DFT results

Q: What does r2SCAN+rVV10 with HSE06 band edges give for the point defect V$_\text{La}$ in La$_{2}$AuScTe$_{5}$ (space group Cmc2$_{1}$) (4a (0, 0.12, 0.38))?
A: The (0/−1) CTL above the VBM is 0.01 eV, the (0/−1) CTL below the CBM is 0.44 eV, the (−1/−2) CTL above the VBM is 0.03 eV, the (−1/−2) CTL below the CBM is 0.42 eV, the (−2/−3) CTL above the VBM is 0.07 eV and the (−2/−3) CTL below the CBM is 0.37 eV.